crystal & symmetry & method & result \\
\hline
ScCoZn & Imma & r2SCAN & Js 0.30 T; degree of spin polarisation at the Fermi energy -19 % \\
P-3m1 SnS2(0001) on P-3m1 ZrS2(0001) & - & r²SCAN+rVV10 & ideal work of separation (W_sep) 0.294 J m-2; shortest nearest-neighbor distance across the interface 3.67 angstrom; interface dipole barrier -0.0122 eV \\